{"formula": "hexagonal Ba3In5", "sg": "P63/mmc", "case": "neutral Ba vacancy (14-fold site), 32-atom supercell", "xc": "r²SCAN", "electronic density of states near the Fermi level (within about 0.4 eV) [states/eV per atom]": 0.514}